DFT results

| Formula | Space group | Theory | Cell volume (hexagonal axes) [Å³] | Number of atoms in the cell |
|---|---|---|---|---|
| K2Ni(CO3)2 | R-3m | r²SCAN | 389.7 | 33 |